Calculated properties

When PbSn4O9 [C2] is calculated with MACE-MPA-0 (machine-learned potential), the cell volume (Z = 2) is 450.7 Å³. We ran DFT (r2SCAN) on TaSb2 [C2/m] and found that its unit cell volume is 272.9 Å³ and its number of atoms in the cell is 12. We ran DFT (r2SCAN) on YRu₂Si₂ [I4/mmm] and found that its cell volume V is 165.4 Å³, its number of atoms in the cell is 10 and its volume per atom is 16.54 Å³. We ran EAM (force field) on TiAg [P4/mmm] and found that its unit cell volume is 35.43 Å³ and its number of formula units Z is 1.